Mg₂ZnP₂ (P3m1), Pᵢ defect by hybrid DFT (HSE06) → transition level ε(+1/-1) measured from the VBM 0.70 eV, transition level ε(+1/-1) measured down from the CBM 0.95 eV
Rb₂TcBr₆ (Fm3̄m) by r2SCAN+rVV10 → m_e* (DOS) 2.6 mₑ, 300 K effective density of conduction-band states N_C 1.1e+20 cm^-3, gap to the next-higher conduction band in the same spin channel 0.13 eV, m_h 1.9 mₑ, hole density-of-states effective mass 4.8 mₑ, effective density of states in the valence band at room temperature 2.6e+20 cm^-3
Sr₂UNpS₆ (P2₁/c) by hybrid DFT (HSE06) → calculated bandgap 2.0 eV
Ra₂NpO₂(PO₄)₂ (C2/m) by DFT (r2SCAN) → electron effective mass along b 2.8 mₑ
TiNiSi-type HoPdAl by DFT (r2SCAN) → mean Bader effective charge Q_B of Ho 1.53 e, mean Bader effective charge Q_B of Pd -2.50 e, mean Bader effective charge Q_B of Al 0.97 e
La₂RhSi₃ (Fmmm) by DFT (r2SCAN) → reflectivity (450 nm) 44 %, reflectivity (550 nm) 48 %, reflectivity (633 nm) 50 %, reflectivity (650 nm) 50 %
Sc₂Zn₅Al (Amm2) by DFT (r2SCAN) → T_c using a Morel–Anderson pseudopotential μ* of 0.10 0.63 K, T_c using a Morel–Anderson pseudopotential μ* of 0.16 0.00 K
ThOSe (thorium oxyselenide) (P4/nmm), Sm(Th) defect by r2SCAN with HSE06 band edges (remark: 4f levels left out) → transition level ε(0/-1) measured from the VBM 0.01 eV, transition level ε(0/-1) measured down from the CBM 1.60 eV
ReW₃O₁₂ (Im3̄m) by DFT (r2SCAN) → E_f -2.1 eV atom⁻¹
C₁₂H₇BrN₂O₂S (P1̄) by r2SCAN+rVV10 → mean Bader effective charge Q_B of C 0.33 e, mean Bader effective charge Q_B of H 0.09 e, mean Bader effective charge Q_B of O -1.20 e, mean Bader effective charge Q_B of N -1.27 e, mean Bader effective charge Q_B of S 0.36 e, mean Bader effective charge Q_B of Br 0.03 e
CuTcBr₆ (C2/m) by r2SCAN+rVV10 → energy above hull (E_hull) 33 meV per atom, cohesive energy E_c 2.94 eV atom⁻¹, mass per unit volume 4.95 g/cm3
ZnCdSn₂Sb₄ (I4̄) by DFT (PBEsol) → lowest optical-branch frequency at the BZ center (negative for an imaginary mode) 36.92 cm⁻¹
Nb5V2Mo4 (C2/m) by DFT (r2SCAN) → L* 82, CIELAB red-green coordinate a* -1, b* value 3, CIELAB chroma C* 3
V₂MoAl (P4₂/mmc) by DFT (r2SCAN) → saturation magnetization 0.18 T, electron spin polarisation at ε_F -39 %
Sc₇Ag₂Te₂ (Imm2) by DFT (r2SCAN) → B_0 73 GPa
WRu₃ (I4/mmm) by DFT (r2SCAN) → energy width ΔE of the hyperbolic window 0.00 eV, average interband contribution to Im(ε) in the 800–2500 nm range 70
Cd₃SiO₅ (tricadmium silicate) (P4/nmm), n-type conduction by HSE06 + SOC → thermoelectric power (TEP) at room temperature with doping of 1e+18 per cubic centimetre -337 μV K⁻¹, thermoelectric power (TEP) at room temperature with doping of 1e+19 per cubic centimetre -155 μV K⁻¹, thermoelectric power (TEP) at room temperature with doping of 1e+20 per cubic centimetre -42 μV K⁻¹
Ba2CoCuN (P4/mmm) by DFT (r2SCAN) → Ba 5p orbital occupancy per atom 6.0, normalized first moment of the occupied Ba 5p projected density of states about E_F -13.87 eV, Co 3d orbital occupancy per atom 7.6, normalized first moment of the occupied Co 3d projected density of states about E_F -2.38 eV, Cu 3d orbital occupancy per atom 9.9, normalized first moment of the occupied Cu 3d projected density of states about E_F -2.82 eV
Sc₂SiO₅ (scandium oxyorthosilicate) (Cmc2₁) by DFT (r2SCAN) → B_0 141 GPa
In₄Br₇ (R3̄m) by r2SCAN+rVV10 → energy above hull (E_hull) 35 meV per atom, cohesive energy E_c 2.76 eV atom⁻¹, mass per unit volume 4.50 g/cm3
KEuPO₄ (Pnma) by DFT (r2SCAN) → energy above hull (E_hull) 0.0 meV per atom, cohesive energy E_c 5.40 eV atom⁻¹, mass per unit volume 4.85 g/cm3
CaCuRhO₄(011) (Imma), top layer O, then Cu₂Rh by DFT (r2SCAN) → workfunction 4.6 eV
PbBi₂TiO₆ (R3) by DFT (r2SCAN) → electron band mass 0.93 mₑ
NdCoSi₃ (I4mm) by DFT (r2SCAN) → interband contribution to ε_2 at 3 eV 17, interband contribution to ε_2 at 5 eV 13
In2Ga3Sb5 (I-4m2) by DFT (PBEsol) → Voigt–Reuss–Hill shear modulus 25.18 GPa, Young's modulus (Voigt–Reuss–Hill average) 64.17 GPa, c11 84.48 GPa, c12 21.57 GPa, c13 35.69 GPa, c33 71.52 GPa
Y₂MgCo₂ (C2/c) by r2SCAN + SOC → m_orb(Y) for M ∥ b -0.001 μ_B, m_orb(Co) for M ∥ b 0.063 μ_B
Zr₂Nb₄C₃ (P3̄m1) by hybrid DFT (HSE06) → calculated bandgap 0.0 eV
Ba₂MgSb₂ (Ibam) by r2SCAN+rVV10 → energy above hull (E_hull) 0.0 meV per atom, cohesive energy E_c 3.54 eV atom⁻¹, mass per unit volume 4.81 g/cm3, formation energy per atom including spin-orbit coupling -1.166 eV atom⁻¹
ZrMnIr₂ (P4/mmm) by DFT (r2SCAN) → magnitude of e²qQ/h at the Mn site 7.74 MHz, highest NQR transition frequency for Mn 2.17 MHz
Ba₂CdAsP (Cmc2₁) by r2SCAN+rVV10 → E_f -1.1 eV atom⁻¹
Mo2WPt6Cu3 (Cmmm), +1% biaxial strain in the (001) plane by DFT (PBEsol) → average volume per atom 14 Å³ per atom
MnF2 (Fm-3m) by r2SCAN+U → elastic shear modulus 37.3 GPa, Young's modulus E 101 GPa, Poisson's ratio 0.35, mass per unit volume 4.46 g/cm3, B 116 GPa, elastic anisotropy index Aᵁ 2.6; vs observed: MnF2 (P42/mnm): density = 3.98 g/cm³ (given as specific gravity); MnF2 (rutile, P42/mnm): shear modulus = 30.8 GPa (298 K, Hill average from single-crystal elastic constants, ultrasonic pulse), Poisson's ratio = 0.349 (293 K, Hill average of single-crystal constants, pulse ultrasonic), bulk modulus = 85 GPa (298 K, pressure derivative fixed at 4.2, high-pressure X-ray diffraction)